DFT results

LuCo2Ge2 [I4/mmm, #139]
functional: DFT-r2SCAN
states at the Fermi level per eV per atom of its element (Lu 5d): 0.35
states at the Fermi level per eV per atom of its element (Lu 4f): 0.002
states at the Fermi level per eV per atom of its element (Co 3d): 0.48
states at the Fermi level per eV per atom of its element (Ge 4s): 0.017
states at the Fermi level per eV per atom of its element (Ge 4p): 0.14

CoPt3 [Cmmm, #65]
functional: DFT-r2SCAN
states at the Fermi level per eV per atom of its element (Co 3d): 0.39
states at the Fermi level per eV per atom of its element (Pt 5d): 0.66

CrFe7Al4 [P-3m1]
functional: DFT-r2SCAN
states at the Fermi level per eV per atom of its element (Cr 3d): 0.90
states at the Fermi level per eV per atom of its element (Fe 3d): 0.56
states at the Fermi level per eV per atom of its element (Al 3p): 0.16

Ni14AlSb [P4/mmm, #123]
functional: DFT-r2SCAN
states at the Fermi level per eV per atom of its element (Ni 3d): 1.18
states at the Fermi level per eV per atom of its element (Al 3p): 0.17
states at the Fermi level per eV per atom of its element (Sb 5s): 0.048
states at the Fermi level per eV per atom of its element (Sb 5p): 0.20

PdCuAl [Cmcm, #63]
functional: DFT-r2SCAN
states at the Fermi level per eV per atom of its element (Pd 4d): 0.12
states at the Fermi level per eV per atom of its element (Cu 3d): 0.077
states at the Fermi level per eV per atom of its element (Al 3p): 0.27

NpSe3 [P21/m, #11]
functional: r²SCAN+rVV10
states at the Fermi level per eV per atom of its element (Np 6d): 0.014
states at the Fermi level per eV per atom of its element (Np 5f): 0.37
states at the Fermi level per eV per atom of its element (Se 4p): 0.009

Ba6In2O [Fm-3m, #225]
functional: DFT-r2SCAN
states at the Fermi level per eV per atom of its element (Ba 5d): 0.78
states at the Fermi level per eV per atom of its element (In 5s): 0.017
states at the Fermi level per eV per atom of its element (In 5p): 1.93
states at the Fermi level per eV per atom of its element (O 2p): 0.012

Sc2PtB6 [Pbam, #55]
functional: DFT-r2SCAN
states at the Fermi level per eV per atom of its element (Sc 3d): 0.40
states at the Fermi level per eV per atom of its element (Pt 5d): 0.52
states at the Fermi level per eV per atom of its element (B 2p): 0.15

CaRu6As4 [P-6m2, #187]
functional: DFT-r2SCAN
states at the Fermi level per eV per atom of its element (Ca 3d): 0.14
states at the Fermi level per eV per atom of its element (Ru 4d): 0.66
states at the Fermi level per eV per atom of its element (As 4s): 0.040
states at the Fermi level per eV per atom of its element (As 4p): 0.12

La2AgAl7 [P-4m2, #115]
functional: DFT-r2SCAN
states at the Fermi level per eV per atom of its element (La 5d): 0.39
states at the Fermi level per eV per atom of its element (La 4f): 0.11
states at the Fermi level per eV per atom of its element (Ag 4d): 0.040
states at the Fermi level per eV per atom of its element (Al 3p): 0.16

CaLa4Co2 [P-1, #2]
functional: DFT-r2SCAN
states at the Fermi level per eV per atom of its element (Ca 3d): 0.61
states at the Fermi level per eV per atom of its element (La 5d): 0.71
states at the Fermi level per eV per atom of its element (La 4f): 0.061
states at the Fermi level per eV per atom of its element (Co 3d): 0.33

Mg2Pd3Sn2 [R3m, #160]
functional: DFT-r2SCAN
states at the Fermi level per eV per atom of its element (Pd 4d): 0.25
states at the Fermi level per eV per atom of its element (Sn 5s): 0.083
states at the Fermi level per eV per atom of its element (Sn 5p): 0.62

Sr2Pt3AuGa4 [P-4m2, #115]
functional: DFT-r2SCAN
states at the Fermi level per eV per atom of its element (Sr 4d): 0.45
states at the Fermi level per eV per atom of its element (Pt 5d): 0.28
states at the Fermi level per eV per atom of its element (Au 5d): 0.11
states at the Fermi level per eV per atom of its element (Ga 4s): 0.073
states at the Fermi level per eV per atom of its element (Ga 4p): 0.51

ZrCoPdAl [F-43m]
functional: DFT-r2SCAN
states at the Fermi level per eV per atom of its element (Zr 4d): 0.53
states at the Fermi level per eV per atom of its element (Co 3d): 0.23
states at the Fermi level per eV per atom of its element (Pd 4d): 0.22
states at the Fermi level per eV per atom of its element (Al 3p): 0.26

WCrAl [P3m1, #156]
functional: DFT-r2SCAN
states at the Fermi level per eV per atom of its element (W 5d): 0.070
states at the Fermi level per eV per atom of its element (Cr 3d): 0.11
states at the Fermi level per eV per atom of its element (Al 3p): 0.058

Y2Pd2Bi [P4/mbm, #127]
functional: DFT-r2SCAN
states at the Fermi level per eV per atom of its element (Y 4d): 0.80
states at the Fermi level per eV per atom of its element (Pd 4d): 0.15
states at the Fermi level per eV per atom of its element (Bi 6s): 0.043
states at the Fermi level per eV per atom of its element (Bi 6p): 0.48